| Formula | Symmetry | Case | Method | Result |
|---|---|---|---|---|
| AuGa2 on InAs(110) | - | - | r²SCAN | specific interface energy γ<sub>i</sub> 0.593 J m⁻² |
| Mn<sub>2</sub>ZnF<sub>6</sub> | Pnnm | - | r2SCAN+U | magnetic moment 0.00 μ_B/atom |
| PtIrZrMg | F-43m | - | r²SCAN | E<sub>form</sub> -0.89 eV per atom |
| VCaF<sub>4</sub> | I4<sub>1</sub>md | at T = 300 K | r2SCAN+U | cutoff frequency for 50% of the phonon heat transport 74 1/cm; cutoff frequency for 90% of the phonon heat transport 209 1/cm |
| BiCr2GeO8 | Cmmm | - | r2SCAN+U | DOS at E<sub>F</sub> with SOC 0.24 per eV per atom |
| L12 TaCo3 | Pm-3m | - | HSE | average DOS within approximately ±0.4 eV of the Fermi level 0.388 states/eV per atom |
| CrS<sub>2</sub>O<sub>8</sub> | C2/m | - | r2SCAN+U+rVV10 | 3d-projected electron count per Cr site in the occupied bands 4.0; occupied Cr 3d band center relative to the Fermi level -2.98 eV; 3p-projected electron count per S site in the occupied bands 1.2; occupied S 3p band center relative to the Fermi level -6.52 eV; 2p-projected electron count per O site in the occupied bands 4.7; occupied O 2p band center relative to the Fermi level -3.40 eV |
| Be<sub>4</sub>CdSSe<sub>4</sub> | I-4m2 | - | PET-OMat-S (machine-learned potential) | elastic modulus C<sub>44</sub> 45.59 GPa; ν (Hill average) 0.258; polycrystalline longitudinal sound velocity 5.279 km/s; polycrystalline shear wave velocity 3.016 km/s; elastic Debye temperature θ<sub>D</sub> 375.1 K |